First-principles data

Q: What does WC give for tetragonal AuAlGeSe4 (space group No. 82)?
A: The cell volume is 336.7 Å³ and the number of formula units Z is 2.